ferroselite (FeSe2), substitutional As on the Se site by r2SCAN with HSE06 band edges (remark: further charges may be stable) → number of unpaired spins in charge state 0 1, number of unpaired spins in charge state -1 0.00